Calculated properties

formula; space group; method; result
Bi2SnTe4; I-4m2; r²SCAN; "volume of the unit cell 496.0 Å³; number of atoms in the cell 14; volume per atom 35.43 Å³"
HfGe; F-43m; CHGNet 0.3.0 (machine-learned potential); cell volume (Z = 4) 230.3 Å³
Co4MoNb5Ni2; Imm2; PBEsol; "unit-cell volume 328.0 Å³; number of atoms in the cell 24"
Au2Hf; I4/mmm; r²SCAN; "unit cell volume 109.6 Å³; number of formula units Z 2"
GaVO4; Cmcm; vdW-DF3-opt1; unit cell volume (24 atoms) 275.4 Å³
wolframite-type iron(III) niobate; -; r²SCAN; "cell volume 130.4 Å³; number of formula units Z 2"
AgAl4; R-3m; r2SCAN+rVV10; "volume of the conventional unit cell (hexagonal axes) 241.2 Å³; number of formula units Z 3"
Al4Ge2MnY2; I4/mmm; PBEsol; unit cell volume (18 atoms) 331.2 Å³
Au2InSc; Fm-3m; r2SCAN+rVV10; "cell volume 301.4 Å³; number of atoms in the cell 16"
AlTa6Ti8; R-3; PBEsol; "unit cell volume (hexagonal axes) 764.9 Å³; number of atoms in the cell 45; volume per atom 17.00 Å³"
Ag8Zr; I4/mmm; EAM (force field); volume of the conventional unit cell (Z = 2) 317.0 Å³
InMgPd14; P4/mmm; r²SCAN; unit cell volume (16 atoms) 244.2 Å³
2H-AgGaO2; P63/mmc; PBE; "volume of the unit cell 99.84 Å³; number of formula units Z 2"
CdGe4Te5; I4/mmm; PET-OMat-S (machine-learned potential); "unit cell volume 550.5 Å³; number of formula units Z 2"
AlH6La; Fm-3m; r²SCAN; "unit cell volume 509.2 Å³; number of atoms in the cell 32"
CuCl3; R-3; r2SCAN+rVV10; unit-cell volume (hexagonal axes, 24 atoms) 517.4 Å³
tantalum; Im-3m; PET-MAD-S 1.6 (machine-learned potential); "unit-cell volume 36.25 Å³; number of atoms in the cell 2"
CuOTeY; P4/nmm; PBEsol; "volume of the unit cell 143.8 Å³; number of formula units Z 2; volume per atom 17.98 Å³"
Ti2SiGe; Pmmm; MACE-MPA-0 (machine-learned potential); "conventional cell volume 61.83 Å³; number of formula units Z 1"
GeLuNi; Pnma; r²SCAN; unit cell volume (12 atoms) 199.2 Å³
Li2NiZnGa2; P-3m1; r²SCAN; "unit cell volume 76.62 Å³; number of atoms in the cell 6; volume per atom 12.77 Å³"
YScAg2Ge2; P3m1; HSE12s+SOC; conventional cell volume (Z = 1) 120.0 Å³
Ag4Cl2Cs4Te3; P3m1; r²SCAN; "unit cell volume 461.2 Å³; number of formula units Z 1"
Cu4Se5Si2Te; P1; PBEsol; "unit cell volume 253.5 Å³; number of formula units Z 1"
Au2Cu6Pd4Y; Immm; r²SCAN; "unit cell volume 380.6 Å³; number of formula units Z 2"
B5Ir2Mo2Pt; Imm2; r²SCAN; "volume of the conventional unit cell 214.8 Å³; number of formula units Z 2"
BaCa2MgO8Si2; P-3; SevenNet-l3i5 (machine-learned potential); "cell volume 179.5 Å³; number of atoms in the cell 14; volume per atom 12.82 Å³"
kravtsovite (Ag2PdS); -; r²SCAN; unit cell volume (Z = 4) 277.9 Å³
C16H14MnN8; P21/c; r2SCAN+rVV10; "volume of the conventional unit cell 829.9 Å³; number of formula units Z 2"
AgBa2MgZn2; Ibam; r²SCAN; "cell volume 719.8 Å³; number of formula units Z 4"
AmMnO6Sb; P-31c; r2SCAN+U; "cell volume V 229.3 Å³; number of formula units Z 2"
CsTlBr3; Pm-3m; LDA; "unit-cell volume 181.2 Å³; number of formula units Z 1"